Computed values

Formula & Symmetry & Case & Method & Result \\
\hline
VTiSiC3 & P3m1, trigonal & - & HSE & lowest zone-center optical phonon frequency (negative if imaginary) 112.4 cm-1 \\
SrMg2Zr2O7 & Imm2, orthorhombic & keeping the SrMg2Ti2O7 lattice & GGA-PBEsol & lowest zone-center optical phonon frequency (negative if imaginary) 79.79 cm-1; mean clamped-ion dielectric constant 4.311; isotropically averaged refractive index n(λ → ∞) 2.076 \\